DFT results

At the r2SCAN level, BeAl₂O₄ in Pnma shows a unit cell volume of 227.6 Å³ and a number of atoms in the cell of 28. According to r2SCAN, Pt₂ZnCu₅ in I4/mmm has a unit cell volume of 202.8 Å³ and a number of atoms in the cell of 16. According to HSE03, PtCoZnGa in F4̄3m (remark: not the ground state) has a unit cell volume of 222.3 Å³, a number of atoms in the cell of 16 and a volume per atom of 13.89 Å³. According to r2SCAN+rVV10, Pd₆Se in Pnma has a unit cell volume (Z = 4) of 439.3 Å³.